With r2SCAN, we obtain for ZnGa8Al5 (I-4) an energy of formation of 0.1 eV per atom. Calculations on Si on Mg's site in Cu2MgSiSe4 (Pmn21) with r2SCAN with HSE06 band edges yield a transition level above valence band (+2/+1) of 0.61 eV, a transition level below conduction band (+2/+1) of 1.49 eV, a transition level above valence band (+1/0) of 0.80 eV, a transition level below conduction band (+1/0) of 1.30 eV, a transition level above valence band (0/-1) of 1.83 eV and a transition level below conduction band (0/-1) of 0.27 eV. With r2SCAN, we obtain for Y3Ir2PtIn3 intermetallic (P-62m, hexagonal) a shear modulus of 35.6 GPa, a Young's modulus of 96.9 GPa, a Poisson ratio of 0.36, a density of 10.3 g/cm³, a hydrostatic bulk modulus of 117 GPa and a universal anisotropy index of 0.64. With SCAN0, we obtain for ScInGaN3 (scandium indium gallium nitride) (P3m1, trigonal) a calculated band gap of 3.8 eV. With r2SCAN+U and HSE06, we obtain for Cr2F5 (chromium fluoride) (C2/c, monoclinic) a highest polar longitudinal frequency of 729 cm-1. Calculations on free holes in Cs2HfI6 (cesium hafnium iodide) (Fm-3m, cubic) with r2SCAN + SOC yield a Seebeck coefficient at 300 K (doping 1e+18 per cm³) of 581 μV/K, a Seebeck coefficient at 300 K (doping 1e+19 per cm³) of 385 μV/K, a Seebeck coefficient at 300 K (doping 1e+20 per cm³) of 207 μV/K and a Seebeck coefficient at 300 K (doping 1e+21 per cm³) of 96 μV/K. With r2SCAN+U+rVV10, we obtain for CsCrCl3 (C2/c) an elastic constant (C11) of 35.6 GPa, an elastic constant (C12) of 13.6 GPa, an elastic constant (C13) of 8.0 GPa, an elastic constant (C22) of 37.3 GPa, an elastic constant (C23) of 7.8 GPa and an elastic constant (C33) of 43.4 GPa. Calculations on ZrCo4Si2 (zirconium cobalt silicide) (P42/mnm, tetragonal) with r2SCAN yield a field gradient Vzz (Zr) of 3.75 ×10²¹ V/m², a field gradient's asymmetry (Zr) of 0.08, a quadrupole coupling size (Zr) of 15.9 MHz, a highest NQR line (Zr) of 4.78 MHz, a field gradient Vzz (Co) of -1.44 ×10²¹ V/m² and a field gradient's asymmetry (Co) of 0.99.